HSE06 gives Va_O in a-Zr0.3333O0.6667 (remark: this method missed its lab check; a learned potential made the glass; only 6 of 12 sites gave a value) a standard deviation over sites of the vertical level above valence band (charge +1 to 0) of 0.12 eV.
HSE06 predicts that Te_Hf in a-Hf0.3333O0.6667 (remark: this method missed its lab check; a learned potential made the glass) has a standard deviation over sites of the vertical level above valence band (charge +2 to +1) of 0.26 eV, a standard deviation over sites of the vertical level above valence band (charge +1 to +2) of 0.32 eV, a standard deviation over sites of the vertical level above valence band (charge +1 to 0) of 0.12 eV, a standard deviation over sites of the vertical level above valence band (charge 0 to +1) of 0.31 eV and a standard deviation over sites of the vertical level above valence band (charge -1 to 0) of 0.63 eV.
HSE06 predicts that Au on Al's site in amorphous Al2O3 (remark: this method missed its lab check; a learned potential made the glass) has a standard deviation over sites of the vertical level above valence band (charge 0 to -1) of 0.46 eV, a standard deviation over sites of the vertical level above valence band (charge -1 to 0) of 0.67 eV, a standard deviation over sites of the vertical level above valence band (charge -1 to -2) of 0.78 eV and a standard deviation over sites of the vertical level above valence band (charge -2 to -1) of 0.25 eV.
HSE06 predicts that H_O in a-Ge0.3333O0.6667 (remark: this method missed its lab check; a learned potential made the glass) has a standard deviation over sites of the vertical level above valence band (charge 0 to +1) of 0.17 eV and a standard deviation over sites of the vertical level above valence band (charge -1 to 0) of 0.14 eV.